crystal & space group & method & ΔE_f [eV per atom] & observed \\
\hline
CaAg6Sb2 & P4/mmm & MACE-MPA-0 (machine-learned potential) & -0.17 & - \\
Cu2InBS4 & I-4 & DFT (r2SCAN) & -0.52 & - \\
PaO(OH)Se & P21/m & DFT (r2SCAN) & -2.33 & - \\
BaRu2O6 & P-31m & DFT (r2SCAN) & -1.67 & - \\
SnSi8C & R3m & PET-MAD-S 1.6 (machine-learned potential) & 0.29 & - \\
ordered Mg0.75Hg0.25 & R32 & DFT (r2SCAN) & -0.14 & Mg3Hg (phase not stated): formation enthalpy = -84.5 kJ/mol (298 K, Knudsen effusion mass spectrometry) \\
Ho2CrO2S4 & P21/c & r²SCAN+rVV10 & -2.17 & - \\
Ta2CoCu & I4/mmm & r²SCAN+rVV10 & 0.08 & - \\
Mg3MoO6 & R3 & hybrid DFT (HSE06) & -2.45 & - \\
YHfPd4Al2 & P-6m2 & DFT (r2SCAN) & -0.89 & - \\
HfZr3Rh4 & P4/mmm & DFT (r2SCAN) & -0.82 & - \\
lithium hexatitanate & C2/m & DFT (r2SCAN) & -3.17 & - \\